Computed values

Compound, Space group, Theory, Result
BaLa2Mn, R3m, MACE-MPA-0 (machine-learned potential), "unit cell volume (hexagonal axes, Z = 3) 464.3 Å³"
Ga3Zn, Pm-3m, GGA-PBE, unit cell volume (Z = 1) 71.69 Å³
half-Heusler TiPtSn, -, r²SCAN+D4, unit cell volume (12 atoms) 235.3 Å³; volume per atom 19.61 Å³
TiSn3C4, R3m, vdW-DF-cx, "unit cell volume (hexagonal axes, Z = 3) 373.5 Å³"